Calculated properties

Na2FeF6 (I4/mmm) by r²SCAN+U => site-resolved magnetic moment (Fe) 3.25 μB
Ce2Te4O11 (C2/c) by r²SCAN+U => site-resolved magnetic moment (Ce) 0.94 μB
Rb3Ca4F12 (Im-3) by r2SCAN meta-GGA => site-resolved magnetic moment (F) 0.08 μB
Tl3CrSe4 (No. 217) by r²SCAN+rVV10 => site-resolved magnetic moment (Cr) 1.57 μB, site-resolved magnetic moment (Se) -0.10 μB
Cs3V2Br9 (No. 194) by r²SCAN+U+rVV10 => site-resolved magnetic moment (V) 1.82 μB
Ba4Zn5Al (No. 107) by r2SCAN meta-GGA => site-resolved magnetic moment (Ba) 0.07 μB
Na2Mn2VSe6 (No. 12) by r2SCAN meta-GGA => site-resolved magnetic moment (Mn) 3.65 μB, site-resolved magnetic moment (V) 1.95 μB
FrGdCuS3 (No. 63) by r²SCAN+rVV10 => site-resolved magnetic moment (Gd) 6.95 μB, site-resolved magnetic moment (Cu) -0.37 μB